DFT results

Crystal	Space group	Method	Remark	Lowest photon energy with direct absorption coefficient α_dir ≥ 1 μm⁻¹ [eV]	Computed optical absorption onset relative to Eg [eV]	Lowest photon energy with direct absorption coefficient α_dir ≥ 10 μm⁻¹ [eV]	Direct optical absorption coefficient α at λ = 589 nm [per μm]	Ideal solar conversion efficiency of a 0.5 micron thick PV cell without phonon-assisted absorption [%]
Na3Dy2B3O9	Amm2	r2SCAN shifted to the HSE06 gap	4f levels left out	6.31	0.68	7.44	0.00	0.0
LiSb3O8	P21/c	r2SCAN shifted to the HSE06 gap	-	3.74	0.70	4.72	0.00	0.6
WKRb2O3F3	Fmm2	r2SCAN shifted to the HSE06 gap	-	5.80	0.86	6.19	0.00	0.0
MgFeAlO4	Imma	r2SCAN+U shifted to the HSE06 gap	-	4.33	0.11	4.70	0.00	0.0